DFT results

Q: What does r²SCAN give for Nd3TaO7 in Cmcm (remark: 4f levels left out)?
A: The calculated least direct gap is 3.95 eV, the calculated band gap with spin-orbit coupling is 3.88 eV and the calculated least direct gap with spin-orbit coupling is 3.89 eV.

Task: estimate the HSE06 result for Cs2 Cu3 F12 Zr1 in P21/m, no. 11.
Answer: calculated least direct gap 4.15 eV

Task: estimate the r²SCAN result for Ge2 Hf1 Na2 O7 in P-1, no. 2.
Answer: calculated least direct gap 4.45 eV and calculated band gap with spin-orbit coupling 4.46 eV

Q: What does HSE06 give for cubic double perovskite Cs2BiCuBr6?
A: The calculated least direct gap is 2.83 eV, the calculated band gap with spin-orbit coupling is 1.34 eV and the calculated least direct gap with spin-orbit coupling is 1.92 eV.